First-principles data

crystal; space group; functional; result
monoclinic InAl3O6; Cm; PBE; "cell volume 217.7 Å³; number of atoms in the cell 20"
SrZrP2O8; P-3m1; SCAN; "volume of the unit cell 167.8 Å³; number of atoms in the cell 12"